Calculated properties

Compound; Symmetry; Theory; Unit-cell volume [Å³]; Number of formula units Z; Volume per atom [Å³]
TiSi2C3; P3m1, no. 156; r²SCAN+rVV10; 63.73; 1; 10.62